Simulation summary

We ran DFT-PBEsol on SnGeS₂ in R-3m and found that its cell volume V (hexagonal axes) is 254.4 Å³ and its number of formula units Z is 3.